crystal	space group	case	functional	result
W2RuAl5	P4/mmm	-	PET-MAD-S 1.6 (machine-learned potential)	lowest zone-center optical phonon frequency (negative if imaginary) 47.77 cm^-1
tetragonal Cs$_3$Ca$_2$Br$_4$Cl$_3$	I4/mmm, tetragonal	-	r²SCAN0	calculated smallest direct band-gap energy E$_g$,dir 7.12 eV; volumetric mass density 3.32 g/cm^3; decomposition energy ΔE$_d$ (compound minus competing phases) 35 meV/atom
1T-LiTiS2	P-3m1	+1.6% biaxial strain in the (11-20) plane	DFT-PBEsol	near-Fermi-level density of states (DOS, window half-width ≈ 0.2 eV) 0.496 states/eV per atom; mean Fermi speed 3.838 10⁵ m/s; isotropically averaged Drude plasma energy 3.819 eV; bulk resistivity × MFP, directional mean 14.52 10⁻¹⁶ Ω m²; strain energy E$_s$ 3.776 meV/atom; average in-plane normal stress (+ tensile, − compressive) 2.384 GPa
orthorhombic TlSnTeBr	Pmm2, orthorhombic	-	DFT (r2SCAN)	calculated band gap E$_g$ 0.00 eV